Computed values

We ran r2SCAN + spin-orbit coupling on n-type carriers in Sb8Te9 (space group No. 166) (remark: The undoped crystal's own electrons and holes change the coefficient by 10 μV/K or more up to 10¹⁹ per cm³ at 300 K, up to 10²⁰ at 600 K and up to 10²⁰ at 900 K, and the second set's often at heavier doping and lower temperature too. Those values, of which some even have their sign reversed, hang on the overlap, and on giving electrons and holes the same relaxation time. r2SCAN can close a real gap. HSE06 gives these bands no gap) and found that its Seebeck coefficient at 600 K (doping 1e+18 per cm³) is 22 μV/K and its Seebeck coefficient at 600 K (doping 1e+20 per cm³) is -72 μV/K.

When Ca2Sb2O2Se3 (space group C2/m) is calculated with r²SCAN, the r2SCAN gap without the coupling is 0.44 eV.

We ran r2SCAN+rVV10 on GdYO2Br2 (space group P4mm) and found that its electrons per atom (filled shells, Gd 5d) is 1.3, its band centre from the valence band top (filled shells, Gd 5d) is -2.44 eV, its electrons per atom (filled shells, Gd 4f) is 7.1, its band centre from the valence band top (filled shells, Gd 4f) is -2.60 eV, its electrons per atom (filled shells, Y 4d) is 1.2 and its band centre from the valence band top (filled shells, Y 4d) is -2.43 eV.

When substitutional Ni on the Ge site in Bi4Ge3O12 (space group No. 220) (at the allowed chemical potentials that minimize its formation energy) is calculated with r2SCAN with HSE06 band edges (remark: further charges may be stable), the formation energy with Fermi level at valence band top (charge +1) is 1.39 eV, the formation energy with Fermi level at valence band top (charge 0) is 2.10 eV, the formation energy with Fermi level at valence band top (charge -1) is 3.33 eV, the formation energy with Fermi level at valence band top (charge -2) is 5.89 eV, the formation energy with Fermi level at valence band top (charge -3) is 10.26 eV and the formation energy with Fermi level at valence band top (charge -4) is 14.93 eV.

We ran HSE06 on ScYO3 (space group No. 74) (remark: doubtful: it includes the strain energy of another functional's geometry) and found that its energy relative to the Pnma structure is 66.35 meV/atom.

When yttrium iron garnet (Fe5Y3O12) is calculated with r2SCANh, the bulk modulus is 170 GPa. As measured, it has a bulk modulus of 163.97 GPa (garnet, cubic, 293 K, adiabatic, from single-crystal elastic constants, ultrasonic pulse).

We ran r²SCAN on CuZrGeAs (space group No. 129) and found that its phonon-limited resistivity at 300 K is 18 μΩ cm.

When Fe5Co3Ca2Sr6O24 (space group No. 3) is calculated with HSE06, the calculated band gap is 0.0 eV.

When GaMnCuSe3 (space group No. 8) is calculated with r²SCAN, the mean phonon frequency (Cu) is 117 cm-1, the mean phonon frequency (Mn) is 162 cm-1, the mean phonon frequency (Ga) is 170 cm-1 and the mean phonon frequency (Se) is 155 cm-1.

When Sn2Ir2Mg (space group No. 59) is calculated with r²SCAN, the states at Fermi level with spin-orbit coupling is 0.39 per eV per atom.

We ran r2SCAN with HSE06 band edges on substitutional F on the Te site in Al2Cu2TeS3 (space group No. 5) and found that its transition level above valence band (+1/-1) is 1.77 eV and its transition level below conduction band (+1/-1) is 0.61 eV.

We ran HSE06 on a pair made of the N interstitial and the N interstitial in 4H-SiC (space group No. 186) (remark: the host may rearrange around N_i–N_i(+2); N_i can rearrange into a lower defect) and found that its binding energy (positive if they attract) (Fermi level at the valence band's top) is 3.55 eV and its binding energy (positive if they attract) (Fermi level at mid-gap) is 2.57 eV.